Within DFT (r2SCAN), Mg3Hf2Ni2 (No. 65) is found to have an E_form of -0.26 eV/atom.